[r²SCAN] SnGa4In3Ba2 (P-4m2): formation energy relative to the convex hull = 29 meV atom⁻¹, cohesive energy per atom = 3.06 eV/atom, density of states at the Fermi level = 0.28 per eV per atom, unrenormalised electronic heat capacity coefficient = 6.5 mJ/(mol K²), ρ_calc = 6.35 g/cm^3, formation energy with SOC = -0.472 eV/atom
[harmonic phonons (r²SCAN+U, with PBEsol+U's Born charges)] MnNa4O4 (P-1): upper limit over lower limit of the lowest-frequency gap in the r2SCAN+U phonon spectrum (set to 1 without a gap) = 1.03, E_ZPE (r²SCAN+U) = 54.1 meV atom⁻¹, r2SCAN+U vibrational entropy S_vib at 298 K = 207.9 J/(mol K), r2SCAN+U harmonic constant-volume heat capacity at 298 K = 186.3 J/(mol K)
[r²SCAN] Hf2MnPt (P4/mmm): formation energy relative to the convex hull = 94 meV atom⁻¹, cohesive energy per atom = 6.01 eV/atom, density of states at the Fermi level = 0.45 per eV per atom, unrenormalised electronic heat capacity coefficient = 4.24 mJ/(mol K²), ρ_calc = 14.98 g/cm^3, formation energy with SOC = -0.604 eV/atom
[r²SCAN] Sn2ZnAuCa2 (P-6m2): formation energy relative to the convex hull = 60 meV atom⁻¹, cohesive energy per atom = 3.23 eV/atom, density of states at the Fermi level = 0.49 per eV per atom, unrenormalised electronic heat capacity coefficient = 6.90 mJ/(mol K²), ρ_calc = 6.44 g/cm^3, formation energy with SOC = -0.643 eV/atom
[r²SCAN] HfTe (Pnma): formation energy relative to the convex hull = 54 meV atom⁻¹, cohesive energy per atom = 5.07 eV/atom, density of states at the Fermi level = 0.33 per eV per atom, unrenormalised electronic heat capacity coefficient = 1.54 mJ/(mol K²), ρ_calc = 10.62 g/cm^3, formation energy with SOC = -0.744 eV/atom
[r²SCAN] Pd2Au2In3 (Cmmm): formation energy relative to the convex hull = 75 meV atom⁻¹, cohesive energy per atom = 3.52 eV/atom, density of states at the Fermi level = 0.32 per eV per atom, unrenormalised electronic heat capacity coefficient = 5.32 mJ/(mol K²), ρ_calc = 12.15 g/cm^3, formation energy with SOC = -0.343 eV/atom
[PET-OMat, harmonic, on a structure that the potential relaxed and DFT didn't] ThScMnO5 (Pc): MLIP ratio of the top to the bottom of the first phonon gap (1 if gapless) = 1, EZP (ML potential) = 60.0 meV atom⁻¹, vibrational contribution to the entropy at T = 298 K (ML potential) = 161.6 J/(mol K)
[r²SCAN] AlCo4Fe3 (P4/mmm): volume V at T = 300 K = 11.55 A^3/atom, theoretical density at a temperature of 300 K = 7.73 g/cm^3, bulk modulus without zero-point or thermal effects = 202 GPa, bulk modulus at 0 K = 198 GPa, bulk modulus at 300 K = 194 GPa, Cp at 300 K = 180.8 J/(mol K)
[r²SCAN] Zn2CuSr (R-3m): formation energy relative to the convex hull = 13 meV atom⁻¹, cohesive energy per atom = 2.36 eV/atom, density of states at the Fermi level = 0.49 per eV per atom, unrenormalised electronic heat capacity coefficient = 4.60 mJ/(mol K²), ρ_calc = 5.41 g/cm^3
[r²SCAN] ThCrS3 (Pnma): constant-volume heat capacity at 50 K = 31.5 J/(mol K), constant-volume heat capacity at 100 K = 69.0 J/(mol K), constant-volume heat capacity at 200 K = 103.5 J/(mol K), constant-volume heat capacity at 298 K = 114.5 J/(mol K), constant-volume heat capacity at 600 K = 122.0 J/(mol K), constant-volume heat capacity at 1000 K = 123.5 J/(mol K)
[PBEsol+DMFT] Al5Co3Ti (Imm2): electronic heat capacity coefficient = 13.437 mJ/(mol K²)
[r²SCAN] Bi2PtTi6 (P-62m): formation energy relative to the convex hull = 73 meV atom⁻¹, cohesive energy per atom = 4.64 eV/atom, density of states at the Fermi level = 0.63 per eV per atom, unrenormalised electronic heat capacity coefficient = 13.41 mJ/(mol K²), ρ_calc = 8.71 g/cm^3, formation energy with SOC = -0.358 eV/atom